r2SCAN meta-GGA run on LiPd6Bi (P4/mmm, tetragonal) finished: mean interband ε2 from 800 to 2500 nm = 45
r2SCAN meta-GGA run on Ag3BiF7 (Cm, monoclinic) finished: mean Bader basin volume (Ag) = 18.9 Å³, mean Bader basin volume (Bi) = 17.6 Å³, mean Bader basin volume (F) = 14.0 Å³
r2SCAN+rVV10 run on Rb5AmO4 (Pmmn, orthorhombic) finished: formation energy = -1.7 eV per atom
r2SCAN meta-GGA run on Tl3Sc(PO4)2 (P-3m1, trigonal) finished: energy above hull = 25 meV/atom, cohesive energy = 5.13 eV/atom, density = 6.60 g/cm³, formation energy with spin-orbit coupling = -2.251 eV/atom
MACE-MPA-0 (machine-learned potential) run on ordered Mg2Sn0.5Ge0.5O4 (P3m1, trigonal) finished: lowest optical phonon at the zone centre (negative if imaginary) = 80.67 cm⁻¹
r2SCAN meta-GGA run on Be3WN4 (P63mc, hexagonal) finished: magnetic moment = 0.0 μB per atom
r2SCAN+rVV10 run on Tl4YNp3S8 (R-3m, rhombohedral) finished: distance to the next valence band of its spin = 0.00 eV
r2SCAN meta-GGA run on Y2RuO6 (P21/c, monoclinic), absolute temperature 300 K finished: lattice thermal conductivity = 3.2 W/(m K), isotopically pure lattice thermal conductivity = 3.2 W/(m K), lattice thermal conductivity in 100 nm grains = 2.3 W/(m K), lattice thermal diffusivity = 1.3 mm²/s, isochoric heat capacity = 2.52 MJ/(m³ K), heat capacity weighted anharmonic linewidth percent of frequency = 3.2
r2SCAN meta-GGA run on Sc4ZnGa3 (Pmm2) finished: magnetic moment = 0.2 μB per atom
r2SCAN+rVV10 run on K3Pm2TbS6 (C2/m) finished: electron effective mass = 0.56 electron masses
PBEsol+D3(BJ) run on CaSbO2Cl (P21/m, monoclinic), +2% (001) biaxial strain, out-of-plane dimension fixed finished: energy relative to the unstrained cell = 5.104 meV/atom, mean in-plane stress, positive in tension = 2.405 GPa
r2SCAN meta-GGA run on SrPd2AuGe (P4/nmm, tetragonal) finished: electrons per atom (filled shells, Ge 4p) = 3.2, band centre from the Fermi level (filled shells, Ge 4p) = -3.21 eV
r2SCAN+U and HSE06 run on NiGeTaO6 (P42nm) finished: static dielectric constant = 18
r2SCAN meta-GGA run on antifluorite Ir2P finished: density = 16.16 g/cm³, energy above competing phases = -61 meV/atom, cohesive energy = 6.35 eV/atom, states at Fermi level = 0.25 per eV per atom; vs measured: density = 16.163 g/cm³ (x-ray)
r2SCAN+rVV10 run on bilayer PdSeS finished: normal stiffness = 77.5 GPa/nm, shear stiffness = 22.6 GPa/nm, gap between the layers' outermost nuclei = 2.393 Å
r2SCAN meta-GGA run on L12 Ni3Pt (Pm-3m, cubic), dilute-limit Hf incorporation (remark: it replaces Ni; with a chemical potential of -0.05 eV for the replaced atom) finished: heat of solution from its element = -1.82 eV